Calculated properties

formula, space group, method, result
Sc₂Ni₃Ga₅, Cmc2₁, DFT-r2SCAN, conventional cell volume (Z = 4) 596.0 Å³
CaIn₂SnBi₂, Pmc2₁, r2SCAN+rVV10, unit cell volume (12 atoms) 361.0 Å³
Pd₃Pt₂Au₃, Immm, DFT-r2SCAN, volume of the conventional unit cell 254.7 Å³; number of formula units Z 2
Hg2Sb2O7, C2/c, DFT-r2SCAN, unit cell volume (Z = 4) 562.3 Å³
TaW₆Nb, P4/mmm, rev-vdW-DF2, cell volume V (8 atoms) 130.3 Å³; volume per atom 16.29 Å³
LiZn₃, P6₃/mmc, HSE12s, conventional cell volume (Z = 2) 118.1 Å³
Li₈Nb₈WMo₉B₅₄, P31m, DFT-r2SCAN, unit cell volume 695.2 Å³; number of atoms in the cell 80
W₉C₄, R32, DFT-r2SCAN, volume of the unit cell (hexagonal axes) 994.5 Å³; number of atoms in the cell 78
AlN, I-43d, DFT-r2SCAN, volume of the conventional unit cell 244.8 Å³; number of formula units Z 12; volume per atom 10.20 Å³
CdFeSn, P4/nmm, rVV10, cell volume 122.9 Å³; number of formula units Z 2
BaPbHfZrO6, Pmmm, MACE-MPA-0+D3(BJ) (machine-learned potential), cell volume V 146.6 Å³; number of formula units Z 1; volume per atom 14.66 Å³
Hg₂Cd₃S₅, R3m, PET-OMat-S (machine-learned potential), unit cell volume (hexagonal axes) 794.5 Å³; number of formula units Z 3
Ba2SeS2, C2/m, DFT-PBEsol, unit cell volume (Z = 2) 298.7 Å³; volume per atom 29.87 Å³
Al2PAs, P3m1, GFN1-xTB (tight binding), cell volume V 85.79 Å³; number of formula units Z 1
MoNi2Si2, I4/mmm, DFT-PBEsol, unit-cell volume 122.2 Å³; number of atoms in the cell 10
BiScO₄, P2/c, r2SCAN+rVV10, unit-cell volume (Z = 2) 150.1 Å³
NiMo₅, Cmmm, DFT-r2SCAN, unit-cell volume (Z = 2) 179.6 Å³
Ca₂RhBN₂, P4/mmm, DFT-r2SCAN, unit cell volume (6 atoms) 84.96 Å³
orthorhombic tridymite (SiO2), C2221, non-SCC DFTB (tight binding), cell volume V 333.7 Å³; number of formula units Z 8; volume per atom 13.91 Å³
Bi₂Mn₂Ru₃O₁₃, Cm, DFT-r2SCAN, volume of the unit cell 513.2 Å³; number of formula units Z 2
MnGa₂GeO₆, P6̄m2, PET-OMat-S (machine-learned potential), conventional cell volume (10 atoms) 114.7 Å³; volume per atom 11.47 Å³
MgLaNi2Ga2, P-3m1, DFT-r2SCAN, cell volume 107.8 Å³; number of atoms in the cell 6; volume per atom 17.96 Å³
Sc2TaBiO8, I-4, DFT-r2SCAN, unit cell volume (24 atoms) 272.6 Å³
HfRhP, P2₁/m, DFT-r2SCAN, volume of the conventional unit cell 269.6 Å³; number of atoms in the cell 18